Q: What does BLYP give for GeSiTi2 (space group Pmn2_1)?
A: The conventional cell volume is 131.4 Å³ and the number of formula units Z is 2.

Task: estimate the DFT (PBEsol) result for C2N2Nb3Ta5 (space group Pm).
Answer: conventional cell volume 161.9 Å³ and number of formula units Z 1

Task: estimate the SG4 result for aluminum phosphide (AlP) (space group P4_2/mnm).
Answer: conventional cell volume (Z = 4) 170.0 Å³

Q: What does DFT (PBEsol) give for intermetallic IrCu8 (space group I4/mmm)?
A: The conventional cell volume (18 atoms) is 212.4 Å³.

Q: What does r²SCAN+rVV10 give for scandium chloride (ScCl4) (space group C2/m)?
A: The conventional cell volume is 604.6 Å³ and the number of formula units Z is 4.

Q: What does DFT (PBEsol) give for Cd4Mg4S4Se3Te (space group I4/mmm)?
A: The conventional cell volume is 666.7 Å³ and the number of atoms in the cell is 32.

Q: What does r2SCAN meta-GGA give for lanthanum gold oxide (La4Au2O) (space group I4/mmm)?
A: The conventional cell volume is 379.4 Å³ and the number of atoms in the cell is 14.

Task: estimate the DFT (PBE) result for C4N2Ta3Ti3 (space group P4mm).
Answer: conventional cell volume 126.7 Å³ and number of formula units Z 1

Q: What does rSCAN give for intermetallic LaPd2Cd (space group R-3m)?
A: The conventional cell volume (hexagonal axes, 12 atoms) is 265.7 Å³.

Q: What does PET-MAD-S 1.6 (machine-learned potential) give for magnesium zinc selenide (MgZnSe2) (space group Pmn2_1)?
A: The conventional cell volume (8 atoms) is 195.8 Å³.

Task: estimate the PET-OMat-S (machine-learned potential) result for Au7GeSi (space group P3m1).
Answer: conventional cell volume (Z = 1) 161.5 Å³

Q: What does r2SCAN meta-GGA give for F2KO8RbSe2 (space group P1)?
A: The conventional cell volume is 228.9 Å³ and the number of formula units Z is 1.

Q: What does r2SCAN meta-GGA give for calcium platinum germanide (Ca2PtGe2) (space group C2/m)?
A: The conventional cell volume is 433.6 Å³ and the number of atoms in the cell is 20.

Q: What does rigid-ion Morse (force field) give for O8SiSnTiZr (space group P-1)?
A: The conventional cell volume is 130.0 Å³ and the number of formula units Z is 1.

Q: What does r²SCAN+rVV10 give for indium aluminum tin nitride (InAlSn3N4) (space group P3m1)?
A: The conventional cell volume (Z = 8) is 1413 Å³.

Task: estimate the DFT-LDA result for zirconium titanium oxide (Zr3TiO8) (space group I-42m).
Answer: conventional cell volume (24 atoms) 255.3 Å³

Q: What does r²SCAN+rVV10 give for strontium iron silicide (SrFeSi) (space group P4/nmm)?
A: The conventional cell volume (Z = 2) is 144.1 Å³.

Q: What does PET-OMAD-S (machine-learned potential) give for K2SSb2Se3 (space group P1)?
A: The conventional cell volume is 249.5 Å³ and the number of formula units Z is 1.

Task: estimate the r2SCAN meta-GGA result for manganese copper aluminum germanide (Mn3CuAl2Ge2) (space group P-4m2).
Answer: conventional cell volume (8 atoms) 109.5 Å³

Q: What does r2SCAN meta-GGA give for HfNiGa (space group P-62m)?
A: The conventional cell volume (Z = 3) is 136.0 Å³.

Task: estimate the r2SCAN meta-GGA result for La2Au (space group Pnma).
Answer: conventional cell volume (12 atoms) 367.3 Å³ and volume per atom 30.61 Å³

Q: What does DFT-LDA give for BaCaCl2F2 (space group P4mm)?
A: The conventional cell volume (6 atoms) is 112.3 Å³.

Task: estimate the DFT (PBEsol) result for NbCuTe2 (space group P21/m).
Answer: conventional cell volume 173.0 Å³, number of formula units Z 2 and volume per atom 21.63 Å³

Q: What does DFT (PBEsol) give for tetragonal BaO2?
A: The conventional cell volume (Z = 2) is 96.18 Å³ and the volume per atom is 16.03 Å³.